DFT results

Sn3Si4Ge7 (space group R3m, No. 160) was studied in PBE, where its unit cell volume (hexagonal axes) equals 1059 Å³ and its number of atoms in the cell equals 42.
NbCo4Ir (space group F-43m, No. 216) was studied in r2SCAN, where its unit cell volume equals 297.4 Å³ and its number of formula units Z equals 4.